{"compound": "RuIr2", "space_group": "P-3m1", "method": "r2SCAN", "surface energy of the lowest termination of the easiest face [J/m²]": 2.23, "work function of the lowest termination of the easiest face [eV]": 5.28}